Q: What does r2SCAN+rVV10 give for La₄GeBiS₂ in No. 10?
A: The bulk elastic modulus is 67 GPa.

Task: estimate the r2SCAN+rVV10 result for TiSn6F16 in C2/c.
Answer: bulk elastic modulus 24 GPa

Task: estimate the r2SCAN+rVV10 result for Sr₂ZnAsP in No. 36.
Answer: bulk elastic modulus 48 GPa

Q: What does r²SCAN give for Sc₂Ti₂SbAs in No. 107?
A: The bulk elastic modulus is 101 GPa.